Ba₃SrZr₂O₈ (No. 38) by SevenNet-0 (machine-learned potential) => volume of the unit cell 480.1 Å³, number of formula units Z 2
ZrPt3S8 (P-3m1) by rev-vdW-DF2 => volume of the unit cell (12 atoms) 234.5 Å³, volume per atom 19.54 Å³
Y₂RhIr₃Si₄ (No. 115) by r²SCAN => volume of the conventional unit cell 165.5 Å³, number of formula units Z 1
Hf2MoCN2 (P3m1) by PBE+rVV10L => unit-cell volume (6 atoms) 68.24 Å³